Computed values

Formula; Symmetry; Functional; Result
ZnAs; P-1; r2SCAN; "3d orbital population per Zn atom (occupied states) 10; Zn 3d-band center vs. E_F (occupied states) -7.61 eV; 4s orbital population per As atom (occupied states) 1.8; As 4s-band center vs. E_F (occupied states) -11.35 eV; 4p orbital population per As atom (occupied states) 4.2; As 4p-band center vs. E_F (occupied states) -3.40 eV"
NaCaMnO4; Cmcm; r2SCAN+U; E_f -2.2 eV/atom